Calculated properties

Pd₂SeS (P4̄m2, No. 115); DFT-HSE06; calculated minimum direct band gap 0.82 eV; calculated energy gap including spin-orbit interaction 0.51 eV; calculated smallest same-k valence-to-conduction gap with SOC 0.77 eV
NaBi₂Sb₃O₁₁ (Pn3̄, No. 201); DFT-r2SCAN; calculated minimum direct band gap 3.39 eV; calculated energy gap including spin-orbit interaction 3.31 eV
FeAsO₂Cl (P2₁/m, No. 11); DFT-HSE06; calculated minimum direct band gap 3.63 eV
Ba2CaCl6 (Immm); r²SCAN+rVV10; calculated minimum direct band gap 5.61 eV
ZnFeVO₄ (C2/m, No. 12); DFT-HSE06; calculated minimum direct band gap 1.83 eV
RbSr3Br7 (C2/m); DFT-HSE06; calculated minimum direct band gap 5.13 eV; calculated energy gap including spin-orbit interaction 5.08 eV
AuSn₂SeS₃ (R3̄m, No. 166); DFT-HSE06; calculated minimum direct band gap 1.28 eV; calculated energy gap including spin-orbit interaction 0.48 eV; calculated smallest same-k valence-to-conduction gap with SOC 1.19 eV
CrSn(SO4)2 (C2/m); r²SCAN+U; calculated minimum direct band gap 1.59 eV; calculated energy gap including spin-orbit interaction 1.55 eV
HfTi₃O₈ (P2₁, No. 4); DFT-HSE06; calculated minimum direct band gap 4.06 eV
alpha-cadmium(II) chromate; DFT-HSE06; calculated minimum direct band gap 3.50 eV; calculated energy gap including spin-orbit interaction 3.49 eV
SrZnB₂O₅ (C2, No. 5); DFT-r2SCAN; calculated minimum direct band gap 4.73 eV
LaFe2PaO8 (I-4m2); DFT-HSE06; calculated minimum direct band gap 2.02 eV; calculated energy gap including spin-orbit interaction 1.67 eV
Rb₂HgPo (Fm3̄m, No. 225); r²SCAN+rVV10; calculated minimum direct band gap 2.06 eV; calculated energy gap including spin-orbit interaction 1.44 eV
Ca₃LaP₃ (R3c, No. 161); DFT-HSE06; calculated minimum direct band gap 1.85 eV; calculated energy gap including spin-orbit interaction 1.26 eV
InGa₅N₆ (Pmn2₁, No. 31); DFT-HSE06; calculated minimum direct band gap 2.62 eV; calculated density 6.33 g/cc; formation energy ΔE_cp relative to the most competing phases 29 meV/atom
TlAlTe₂ (I4/mcm, No. 140); DFT-HSE06; calculated minimum direct band gap 1.10 eV; calculated energy gap including spin-orbit interaction 0.87 eV